First-principles data

Gd2Mn2O7 in C2/m was studied in DFT-PBEsol, where its volume of the unit cell (22 atoms) equals 317.1 Å³ and its volume per atom equals 14.41 Å³.